| compound | space group | method | result |
|---|---|---|---|
| CsIF2 | R-3m, #166 | r²SCAN | cell volume V (hexagonal axes) 393.4 Å³; number of atoms in the cell 12; volume per atom 32.78 Å³ |
| Sn2SrRb2Se4 | C2/m, #12 | GGA-PBEsol | volume of the unit cell (18 atoms) 578.4 Å³ |
| RuMoTi2N4 | P-6m2, #187 | SevenNet-l3i5 (machine-learned potential) | cell volume V 82.58 Å³; number of atoms in the cell 8; volume per atom 10.32 Å³ |
| H3B7O9 | R3, #146 | GGA-PBE | conventional cell volume (hexagonal axes, Z = 3) 1582 Å³ |
| δ-tungsten monocarbide | - | GGA-PBE | conventional cell volume (Z = 1) 21.10 Å³ |
| Ga4SbP3 | P63mc, #186 | vdW-DF2 | unit cell volume 404.1 Å³; number of formula units Z 2; volume per atom 25.26 Å³ |
| GaInN2 | Cm, #8 | PBE+D3 | conventional cell volume 221.5 Å³; number of formula units Z 4; volume per atom 13.85 Å³ |
| BiFrBr6 | R-3, #148 | PET-MAD-S 1.6 (machine-learned potential) | unit-cell volume (hexagonal axes) 852.7 Å³; number of formula units Z 3 |
| La2Dy2Ge2O | I4/mmm | SevenNet-0 (machine-learned potential) | unit cell volume 344.5 Å³; number of atoms in the cell 14 |
| TiZrNb2O8 | I4/mmm, #139 | GGA-PBEsol | cell volume 241.3 Å³; number of formula units Z 2 |
| CuNi3Ca2Ge2 | P3m1, #156 | GGA-PBEsol | unit-cell volume 138.8 Å³; number of formula units Z 1 |
| CsCu2ScBr6 | P1 | r2SCAN+rVV10 | cell volume 289.8 Å³; number of atoms in the cell 10 |